DFT results

r²SCAN+rVV10 gives P4/nmm ZrS (001)/Pnma Co2Si (001), lattice match 2 a work of separation of 2.17 J/m², a shortest distance across of 2.28 Å and a contact potential of -1.48 eV.
r²SCAN+rVV10 gives Fm-3m Pt (111)/Cm ScAl3N4 (010) [wurtzite (11-20)] (remark: this method failed a lab check: work of separation) a work of separation of 2.78 J/m².